Simulation summary

Task: estimate the PET-OMat-S (machine-learned potential) result for cubic In₄Sb₃As (P-43m, cubic).
Answer: unit-cell volume 278.0 Å³, number of formula units Z 1 and volume per atom 34.75 Å³

Task: estimate the DFT (r2SCAN) result for LaC3O6H3 (R3m).
Answer: unit cell volume (hexagonal axes) 415.7 Å³ and number of formula units Z 3

Task: estimate the hybrid DFT (HSE06) result for rhombohedral CuTaO₃ (R-3c, rhombohedral).
Answer: conventional cell volume (hexagonal axes, 30 atoms) 331.2 Å³

Q: What does r2SCAN+D3 give for monoclinic TlGaSe₂ (remark: D3 may have made this false)?
A: The volume of the unit cell is 1823 Å³ and the number of formula units Z is 16.

Task: estimate the DFT (r2SCAN) result for CdGa4P4Se (R3m).
Answer: volume of the unit cell (hexagonal axes) 649.3 Å³ and number of formula units Z 3

Q: What does MACE-MPA-0 (machine-learned potential) give for cubic BaZrO₃ (Pm-3m, cubic)?
A: The unit cell volume is 77.11 Å³ and the number of atoms in the cell is 5.

Task: estimate the DFT (r2SCAN) result for CsCl-type VRu.
Answer: unit-cell volume (Z = 1) 26.92 Å³

Task: estimate the DFT (r2SCAN) result for tetragonal W₂MnB₂ (P4/mbm, tetragonal).
Answer: conventional cell volume (Z = 2) 106.1 Å³

Task: estimate the rev-vdW-DF2 result for monoclinic SnGeOF₂ (C2/m, monoclinic).
Answer: volume of the conventional unit cell (Z = 4) 359.2 Å³

Q: What does DFT (r2SCAN) give for Chevrel-phase YMo₆S₈?
A: The cell volume (hexagonal axes) is 819.0 Å³ and the number of formula units Z is 3.

Task: estimate the r2SCAN+D4 result for trigonal Bi₂ZnTiO₆ (P3, trigonal).
Answer: unit cell volume 143.8 Å³ and number of atoms in the cell 10

Task: estimate the DFT (r2SCAN) result for orthorhombic La₂Ag₄Zn₃In (Amm2, orthorhombic).
Answer: volume of the unit cell (20 atoms) 437.4 Å³

Q: What does r2SCAN+U give for Fe2ScVO6 (R3)?
A: The unit cell volume (hexagonal axes, Z = 3) is 315.6 Å³.

Task: estimate the DFT (r2SCAN) result for orthorhombic BaN₄ (Fmmm, orthorhombic).
Answer: cell volume 723.2 Å³ and number of formula units Z 8

Q: What does DFT (r2SCAN) give for orthorhombic Mg₂AlB₄ (Immm, orthorhombic)?
A: The unit cell volume (14 atoms) is 145.5 Å³.

Task: estimate the DFT (r2SCAN) result for rhombohedral BeAlAsTe (R3m, rhombohedral).
Answer: unit-cell volume (hexagonal axes) 274.2 Å³, number of atoms in the cell 12 and volume per atom 22.85 Å³

Task: estimate the DFT (r2SCAN) result for orthorhombic Nb₅Mo (Cmmm, orthorhombic).
Answer: cell volume 210.6 Å³, number of atoms in the cell 12 and volume per atom 17.55 Å³

Q: What does DFT (r2SCAN) give for monoclinic CdSiO₃ (C2/c, monoclinic)?
A: The unit cell volume (40 atoms) is 488.0 Å³ and the volume per atom is 12.20 Å³.

Task: estimate the DFT-PBE result for bcc In.
Answer: conventional cell volume (2 atoms) 55.49 Å³

Q: What does DFT (r2SCAN) give for orthorhombic ordered Sn₀.₂₅Si₀.₇₅O₂ (Fmm2, orthorhombic)?
A: The volume of the unit cell is 954.9 Å³, the number of atoms in the cell is 48 and the volume per atom is 19.89 Å³.

Task: estimate the DFT (r2SCAN) result for BaHgTl (P63/mmc).
Answer: unit cell volume 398.3 Å³ and number of formula units Z 4

Q: What does DFT-PBEsol give for tetragonal LaIr₂Al₂ (I4/mmm, tetragonal)?
A: The cell volume is 186.2 Å³, the number of formula units Z is 2 and the volume per atom is 18.62 Å³.

Task: estimate the revM06 result for CsUF6 (R-3).
Answer: cell volume (hexagonal axes, 24 atoms) 434.6 Å³

Task: estimate the DFT (r2SCAN) result for hexagonal TaVN₂ (P-6m2, hexagonal).
Answer: unit cell volume 38.88 Å³ and number of atoms in the cell 4